DFT results

According to r2SCAN, triclinic MoAs2Se (P-1) has an elastic shear modulus of 43 GPa and a Young modulus of 105 GPa.
At the r2SCAN level, V5Si3 (I4/mcm) shows an elastic shear modulus of 134.8 GPa and a Young modulus of 331 GPa. Experiment gives it a shear modulus of 101 GPa and a Young's modulus of 257 GPa (D8m).
According to r2SCAN, tetragonal In36Au17Pd (P4/mmm) has an elastic shear modulus of 23 GPa and a Young modulus of 62 GPa.
At the r²SCAN+rVV10 level, orthorhombic BaSe2S (Cmm2) shows an elastic shear modulus of 25 GPa and a Young modulus of 62 GPa.
At the r2SCAN level, rhombohedral In4Rh3 (R-3m) shows an elastic shear modulus of 54.7 GPa, a Young modulus of 145 GPa, a Poisson coefficient of 0.33, a density ρ of 9.95 g/cc, a bulk modulus −V(∂P/∂V) of 138 GPa and a universal elastic anisotropy index of 0.11.
At the r2SCAN level, tetragonal AuRh2Ru (P4/mmm) shows an elastic shear modulus of 110 GPa, a Young modulus of 286 GPa, a Poisson coefficient of 0.30, a density ρ of 14.3 g/cc, a bulk modulus −V(∂P/∂V) of 242 GPa and a universal elastic anisotropy index of 0.24.
According to r²SCAN+rVV10, orthorhombic Y5SbSe4 (Immm) has an elastic shear modulus of 39.4 GPa, a Young modulus of 102 GPa, a Poisson coefficient of 0.29, a density ρ of 5.90 g/cc, a bulk modulus −V(∂P/∂V) of 81.4 GPa and a universal elastic anisotropy index of 3.0.
According to r2SCAN, monoclinic HfScLaCaO6 (Pc) has an elastic shear modulus of 89 GPa and a Young modulus of 228 GPa.
At the r2SCAN level, rocksalt LaTe shows an elastic shear modulus of 23 GPa and a Young modulus of 62 GPa.
According to r2SCAN, hexagonal Ga2Mg (P63/mmc) has an elastic shear modulus of 16.2 GPa, a Young modulus of 44.7 GPa, a Poisson coefficient of 0.38, a density ρ of 4.94 g/cc, a bulk modulus −V(∂P/∂V) of 60.3 GPa and a universal elastic anisotropy index of 8.4.
According to r²SCAN+rVV10, triclinic C4H7ON (P-1) has an elastic shear modulus of 6.9 GPa, a Young modulus of 17.6 GPa, a Poisson coefficient of 0.28, a density ρ of 1.40 g/cc, a bulk modulus −V(∂P/∂V) of 12.3 GPa and a universal elastic anisotropy index of 5.5.
At the r2SCAN level, monoclinic RuLa2LiO6 (P21/c) shows an elastic shear modulus of 59.2 GPa, a Young modulus of 150 GPa, a Poisson coefficient of 0.26, a density ρ of 6.51 g/cc, a bulk modulus −V(∂P/∂V) of 101 GPa and a universal elastic anisotropy index of 0.48.
At the r2SCAN level, hexagonal Ga2Mn6ScGe4 (P-6m2) shows an elastic shear modulus of 76.3 GPa, a Young modulus of 179 GPa, a Poisson coefficient of 0.17, a density ρ of 6.90 g/cc, a bulk modulus −V(∂P/∂V) of 88.2 GPa and a universal elastic anisotropy index of 0.09.
According to r²SCAN+rVV10, tetragonal La5AsS4 (I4/mmm) has an elastic shear modulus of 44.4 GPa, a Young modulus of 113 GPa, a Poisson coefficient of 0.27, a density ρ of 5.71 g/cc, a bulk modulus −V(∂P/∂V) of 83.6 GPa and a universal elastic anisotropy index of 1.9.
According to r2SCAN, L12 PtPd3 has an elastic shear modulus of 61.2 GPa, a Young modulus of 167 GPa, a Poisson coefficient of 0.36, a density ρ of 14.2 g/cc and a universal elastic anisotropy index of 0.95.
At the r2SCAN level, tetragonal MgCa2PN (P4/mmm) shows an elastic shear modulus of 64.5 GPa, a Young modulus of 151 GPa, a Poisson coefficient of 0.17, a density ρ of 2.67 g/cc, a bulk modulus −V(∂P/∂V) of 76.7 GPa and a universal elastic anisotropy index of 0.12.
At the r2SCAN level, trigonal Zn2Au2AgBa (P-3m1) shows an elastic shear modulus of 24.9 GPa, a Young modulus of 66.4 GPa, a Poisson coefficient of 0.33, a density ρ of 9.65 g/cc, a bulk modulus −V(∂P/∂V) of 64.6 GPa and a universal elastic anisotropy index of 0.17.
At the r²SCAN+rVV10 level, Ba3CaTe4 (Cmmm) shows an elastic shear modulus of 19.8 GPa, a Young modulus of 49.9 GPa, a Poisson coefficient of 0.26, a density ρ of 4.95 g/cc, a bulk modulus −V(∂P/∂V) of 34.2 GPa and a universal elastic anisotropy index of 1.3.
According to r²SCAN+rVV10, monoclinic La6GeSb2Te3 (C2/m) has an elastic shear modulus of 32.8 GPa, a Young modulus of 82.9 GPa, a Poisson coefficient of 0.26, a density ρ of 6.29 g/cc, a bulk modulus −V(∂P/∂V) of 58.6 GPa and a universal elastic anisotropy index of 1.8.
According to r2SCAN, Mg3Au4Zn2 (C2/m) has an elastic shear modulus of 23.3 GPa, a Young modulus of 64.4 GPa, a Poisson coefficient of 0.38, a density ρ of 10.9 g/cc, a bulk modulus −V(∂P/∂V) of 84.7 GPa and a universal elastic anisotropy index of 6.4.
According to r2SCAN, tetragonal GaNb5P2 (I4/mcm) has an elastic shear modulus of 114 GPa, a Young modulus of 286 GPa, a Poisson coefficient of 0.26, a density ρ of 7.75 g/cc, a bulk modulus −V(∂P/∂V) of 195 GPa and a universal elastic anisotropy index of 0.01.
According to r2SCAN, rhombohedral SnGaO2 (R-3m) has an elastic shear modulus of 62 GPa and a Young modulus of 163 GPa.
According to r2SCAN, tetragonal AlW2Ge3 (P4mm) has an elastic shear modulus of 142 GPa, a Young modulus of 341 GPa, a Poisson coefficient of 0.20, a density ρ of 11.3 g/cc, a bulk modulus −V(∂P/∂V) of 190 GPa and a universal elastic anisotropy index of 0.70.
According to r2SCAN, hexagonal Ga3Ru2Mg3 (P-62m) has an elastic shear modulus of 34.0 GPa, a Young modulus of 92.2 GPa, a Poisson coefficient of 0.35, a density ρ of 6.16 g/cc and a bulk modulus −V(∂P/∂V) of 105 GPa.